{"compound": "ordered BaTe0.5S0.5", "space_group": "P63/mmc, no. 194", "system": "at 300 kelvin", "method": "r2SCAN+rVV10", "κph [W/(m K)]": 2.6, "lattice thermal conductivity without isotope scattering [W/(m K)]": 2.7, "lattice thermal conductivity at a grain size of 100 nm [W/(m K)]": 1.8, "lattice thermal diffusivity [mm²/s]": 2.5, "heat capacity at constant volume (Cv) [MJ/(m³ K)]": 1.07, "heat-capacity-weighted anharmonic linewidth (% of frequency)": 2.0}
{"compound": "IrHfBiO6", "space_group": "P-31c, no. 163", "system": "at 300 kelvin", "method": "DFT-r2SCAN", "phononic part of the thermal conductivity for heat flow along the crystallographic a axis [W/(m K)]": 2.2, "lattice thermal conductivity along [010] [W/(m K)]": 2.2, "phonon thermal conductivity parallel to c [W/(m K)]": 2.3}